Calculated properties

* SrIBr2 [C2/m]: r²SCAN+rVV10 shifted to the HSE06 gap RI (long-wavelength limit) 1.86, electronic part of the relative permittivity (εel) 3.45, n at 589 nm 1.94, long-wavelength Δn 0.453, refractive-index anisotropy at 589 nm 0.597, optical absorption edge at 1 μm⁻¹ (direct transitions only) 3.16 eV